Calculated properties

Within r2SCAN+rVV10, tetragonal HfH2(101)/tetragonal CuBSe2(110) (remark: this method failed a lab check: work of separation) is found to have a work of separation W_sep of 1.14 J/m2.
Pm-3m Ni3Si(100) on P42/mmc PtS(101) was studied in r2SCAN+rVV10 (remark: this method failed a lab check: work of separation), where its work of separation W_sep equals 3.12 J/m2.
F-43m BN(110) on Pm-3m LaAlO3(110) was studied in r2SCAN+rVV10, where its work of separation W_sep equals 1.90 J/m2, its minimum interfacial distance equals 1.49 Å and its interfacial dipole energy equals 2.39 eV.
cubic La2Zr2O7(110)/orthorhombic CaZrO3(100) was studied in r2SCAN+rVV10, where its work of separation W_sep equals 1.10 J/m2, its minimum interfacial distance equals 2.11 Å and its interfacial dipole energy equals -0.266 eV.
Ag(001) on Al2O3(11−20) (corundum structure) was studied in r2SCAN+rVV10 (remark: this method failed a lab check: a work of adhesion's change between two substrates), where its work of separation W_sep equals 0.90 J/m2, its work of adhesion (capped at twice the metal surface energy) equals 0.90 J/m2 and its Young contact angle θ_Y equals 108 degrees. In experiments on Ag on Al2O3, the work of adhesion is 0.435 J/m² (polycrystal, solid metal, sintered at 700 C in H2).
Within r2SCAN+rVV10, cubic NiAl(110)/cubic RuAl(100), coincidence cell 3 is found to have a work of separation W_sep of 4.46 J/m2, a minimum interfacial distance of 2.42 Å and a contact potential difference of 0.311 eV.
YF3(001) covered by Ag(001) was studied in r2SCAN+rVV10 (remark: this method failed a lab check: a work of adhesion's change between two substrates), where its work of separation W_sep equals 0.560 J/m2, its work of adhesion (capped at twice the metal surface energy) equals 0.562 J/m2 and its Young contact angle θ_Y equals 124 degrees.
Within r2SCAN+rVV10, Os(0001) on Si2N2O(110) (sinoite structure) (remark: this method failed its lab check) is found to have a work of separation W_sep of 2.23 J/m2, a work of adhesion (capped at twice the metal surface energy) of 2.23 J/m2 and a Young contact angle θ_Y of 113 degrees.
Within r2SCAN+rVV10, orthorhombic PtSi(011)/hexagonal CdSe(10-10) (remark: this method failed a lab check: work of separation) is found to have a work of separation W_sep of 0.889 J/m2.
tetragonal Ta2B(101)/cubic ZrC(100) was studied in r2SCAN+rVV10, where its work of separation W_sep equals 3.62 J/m2, its minimum interfacial distance equals 2.08 Å and its contact potential difference equals -0.476 eV.
tetragonal Si3Ge(112) [diamond structure (110)]/orthorhombic GdGaO3(001) was studied in r2SCAN+rVV10, where its work of separation W_sep equals 1.99 J/m2, its minimum interfacial distance equals 1.77 Å and its interfacial dipole energy equals 1.80 eV.
Fm-3m KF(100) on Cmc21 Gd3GaO6(110) was studied in r2SCAN+rVV10, where its work of separation W_sep equals 0.782 J/m2, its minimum interfacial distance equals 2.31 Å and its interfacial dipole energy equals -1.10 eV.
Within r2SCAN+rVV10, rhombohedral PdCoO2(01-12)/cubic VH2(110) is found to have a work of separation W_sep of 2.75 J/m2, a minimum interfacial distance of 1.81 Å and a contact potential difference of 1.32 eV.
Ni2Si(100) covered by CuAu(101) was studied in r2SCAN+rVV10, where its work of separation W_sep equals 2.69 J/m2, its work of adhesion (capped at twice the metal surface energy) equals 2.69 J/m2, its Young contact angle θ_Y equals 24 degrees and its interface spacing equals 1.72 Å.
tetragonal Zr5Te4(110)/trigonal Sb2Te(0001) was studied in r2SCAN+rVV10, where its work of separation W_sep equals 0.586 J/m2, its minimum interfacial distance equals 2.93 Å and its contact potential difference equals -0.843 eV.
Within r2SCAN+rVV10, 2L-BiOI is found to have an ideal work of separation of 0.274 J/m2, a shear-mode force constant per unit area of 14.6 GPa/nm and a gap between the layers' outermost nuclei of 3.13 Å.
monoclinic Ga2O3(100)/cubic AlAs(110) was studied in r2SCAN+rVV10, where its work of separation W_sep equals 0.674 J/m2, its minimum interfacial distance equals 1.85 Å and its interfacial dipole energy equals -0.571 eV.
Within r2SCAN+rVV10, P4/mmm Ba2Nb5O9(001) on Pm-3m CoAl(110) is found to have a work of separation W_sep of 2.12 J/m2, a minimum interfacial distance of 2.34 Å and a contact potential difference of -2.18 eV.
Within r2SCAN+rVV10, SnO2(100) covered by Au(111) (remark: this method failed a lab check: a work of adhesion's change between two substrates) is found to have a work of separation W_sep of 0.76 J/m2, a work of adhesion (capped at twice the metal surface energy) of 0.76 J/m2 and a Young contact angle θ_Y of 112 degrees.
Within r2SCAN+rVV10, cubic Pd(111)/tetragonal ZnF2(101) (remark: this method failed a lab check: work of separation) is found to have a work of separation W_sep of 0.847 J/m2.
cubic ZnRh2O4(100)/cubic Si(100) was studied in r2SCAN+rVV10, where its work of separation W_sep equals 3.85 J/m2, its minimum interfacial distance equals 1.64 Å and its interfacial dipole energy equals -0.08 eV.
cubic Ca3BiN(110)/orthorhombic Ca2SnO4(101) was studied in r2SCAN+rVV10, where its work of separation W_sep equals 1.36 J/m2, its minimum interfacial distance equals 2.19 Å and its interfacial dipole energy equals -0.44 eV.
Within r2SCAN+rVV10, F-43m ThNiSn(110) on P42/mnm SnO2(100) is found to have a work of separation W_sep of 2.63 J/m2, a minimum interfacial distance of 2.06 Å and an interfacial dipole energy of -2.57 eV.
Within r2SCAN+rVV10, LaAlO3(10−10) covered by Tl(0001) (remark: this method failed a lab check: a work of adhesion's change between two substrates) is found to have a work of separation W_sep of 0.50 J/m2, a work of adhesion (capped at twice the metal surface energy) of 0.50 J/m2 and a Young contact angle θ_Y of 86 degrees.